Calculated properties

At the r²SCAN+rVV10 level, MgZn3Te4 in P-43m shows a bulk modulus of 48 GPa.

At the DFT-r2SCAN level, Cu5Au5In2 in C2/m shows a states at the Fermi level of 0.28 per eV per atom.

According to MACE-MPA-0 (machine-learned potential), Cd2Be2S3Se in Amm2 (10 GPa) has a volume of 18.1 Å³ per atom.

At the DFT (LDA) level, Ba2PbF6(001) surface in Immm (19.2 Å thick) (remark: doubtful: it includes the strain energy of another functional's geometry) shows a surface energy of 0.55 J/m².

According to r²SCAN with the coupling to phonons, NaCl-type ZrAs (spin-orbit: if heavy) has a Sommerfeld coefficient γ in r2SCAN, with any correction for spin-orbit coupling of 4.57 mJ/(mol K²).

At the DFT-r2SCAN level, Mg4Pt3AuGa2 in C2 ((001) in-plane biaxial strain of +3%, no out-of-plane cell relaxation) shows a mean distance to the nearest neighbour of 2.642 Å, a shortest distance from Mg to its first shell of neighbours of 2.808 Å and a longest distance from Mg to its first shell of neighbours of 3.361 Å.

According to r²SCAN+rVV10, Tl5YTe4 in C2/m has an electrons per atom (filled shells, Te 5p) of 4.5 and a band centre from the valence band top (filled shells, Te 5p) of -2.03 eV.

According to r²SCAN+rVV10 shifted to the HSE06 gap, Cs3AcBi2Se6 in C2/m has a refractive index at long wavelengths of 2.64, an electronic permittivity of 6.97, a refractive index at 589 nm of 2.95, a birefringence at long wavelengths of 0.159, a birefringence at 589 nm of 0.253 and an onset of direct absorption at 1 per μm of 2.96 eV.

At the DFT-HSE06 level, Ba2GaWO6 in R-3m shows a calculated band gap of 1.18 eV.

At the DFT-HSE06 level, Cs2KOsO6 in Fmm2 shows a calculated band gap of 2.64 eV.

At the DFT-r2SCAN level, CsPd2As2 in C2/m shows a shear modulus of 14 GPa and a Young's modulus of 37 GPa.

At the DFT-r2SCAN level, Pd2TeO6 in P42/mnm shows a plasma frequency of 1.26 eV, a rms Fermi velocity of 2.24 ×10⁵ m/s, a resistivity times mean free path of 75.9 ×10⁻¹⁶ Ω m², a lowest plasma frequency of 1.14 eV, a highest plasma frequency of 1.32 eV and a resistivity times mean free path along best axis of 73.7 ×10⁻¹⁶ Ω m².